Calculated properties

Task: estimate the DFT-r2SCAN result for B2 FeRh in Pm-3m.
Answer: net magnetic moment 4.41 μB per formula unit

Task: estimate the DFT-r2SCAN result for silicon(IV) oxide in F4̄3m.
Answer: net magnetic moment 0.00 μB per formula unit

Q: What does DFT-r2SCAN give for ZnBe₂S₃ in Cmc2₁?
A: The net magnetic moment is 0.00 μB per formula unit.

Task: estimate the HSE12s result for BaSmGe2 in Cmcm (remark: another spin order may be lower).
Answer: net magnetic moment 6.12 μB per formula unit

Q: What does DFT-PBE give for BaEr2CoO5 in Immm (remark: 4f moments left out)?
A: The net magnetic moment is 0.00 μB per formula unit.

Task: estimate the DFT-r2SCAN result for Pd₉Au₂Hg₂SnSb₂ in Cmmm.
Answer: net magnetic moment 0.00 μB per formula unit

Task: estimate the r²SCAN+U+rVV10 result for Ni(NH₃)₂Br₂ in C2/m.
Answer: net magnetic moment 0.00 μB per formula unit

Task: estimate the r²SCAN+rVV10 result for Ge₂Te₃ in P3̄1m.
Answer: net magnetic moment 0.00 μB per formula unit

Q: What does DFT-r2SCAN give for NaYHg₄O₄ in C2/c?
A: The net magnetic moment is 0.00 μB per formula unit.

Task: estimate the DFT-r2SCAN result for Cr₃Rh₄ in C2/m.
Answer: net magnetic moment 2.0 μB per formula unit

Task: estimate the DFT-r2SCAN result for MnNiF₄ in Cmmm.
Answer: net magnetic moment 3.0 μB per formula unit

Q: What does DFT-PBEsol give for CaNiMnGe₂ in I4̄m2 (remark: other calculations of this phase find no net moment)?
A: The net magnetic moment is 2.29 μB per formula unit.

Task: estimate the DFT-HSE06 result for TiO3 in R-3m (remark: another spin order may be lower).
Answer: net magnetic moment 2.0 μB per formula unit

Q: What does DFT-r2SCAN give for NbRhCoGa in F-43m?
A: The net magnetic moment is 2.0 μB per formula unit.

Task: estimate the DFT-r2SCAN result for CuGa in Pnma.
Answer: net magnetic moment 0.00 μB per formula unit

Task: estimate the DFT-r2SCAN result for palladous oxide in Fm3̄m.
Answer: net magnetic moment 0.00 μB per formula unit

Q: What does DFT-HSE06 give for BaSr3Ti4O12 in P4/mmm?
A: The net magnetic moment is 0.00 μB per formula unit.

Task: estimate the DFT-r2SCAN result for double perovskite Sr₂ZnUO₆.
Answer: net magnetic moment 0.00 μB per formula unit

Q: What does DFT-r2SCAN give for BaMn₃P₃ in Pmm2?
A: The net magnetic moment is 4.01 μB per formula unit.

Q: What does PBEsol+SOC give for NaCeS₂ in R3̄m?
A: The net magnetic moment is 0.96 μB per formula unit.

Q: What does DFT-r2SCAN give for KPtAs in P6₃/mmc?
A: The net magnetic moment is 0.00 μB per formula unit.

Q: What does WC give for tetrataenite (NiFe) (remark: not the ground state)?
A: The net magnetic moment is 0.00 μB per formula unit.

Q: What does DFT-r2SCAN give for TiZnAl in Imma (remark: the magnetic order is undecided)?
A: The net magnetic moment is 0.00 μB per formula unit.

Task: estimate the r²SCAN+rVV10 result for Cs₂Mn₃Se₄ in Ibam.
Answer: net magnetic moment 0.00 μB per formula unit

Task: estimate the DFT-r2SCAN result for Ni₁₇BeGe₆ in P4/nmm.
Answer: net magnetic moment 0.00 μB per formula unit

Q: What does r²SCAN+rVV10 give for AgSiF₅ in I4̄?
A: The net magnetic moment is 0.00 μB per formula unit.

Task: estimate the DFT-r2SCAN result for Ba2CaLa2Ce3O12 in Amm2.
Answer: net magnetic moment 0.00 μB per formula unit

Task: estimate the DFT-PBEsol result for DyPt₂In in P6₃/mmc (remark: 4f moments left out).
Answer: net magnetic moment 0.00 μB per formula unit

Q: What does DFT-r2SCAN give for CaNb₂Tc₃ in P4/mmm (remark: the magnetic order is undecided)?
A: The net magnetic moment is 0.88 μB per formula unit.

Task: estimate the r²SCAN+rVV10 result for BaNiPb₃ in I4mm.
Answer: net magnetic moment 0.00 μB per formula unit

Task: estimate the DFT-r2SCAN result for AuBeAl in F4̄3m.
Answer: net magnetic moment 0.00 μB per formula unit

Q: What does DFT-HSE06 give for BaMnF4 in Cmc21 (remark: not the ground state)?
A: The net magnetic moment is 5.00 μB per formula unit.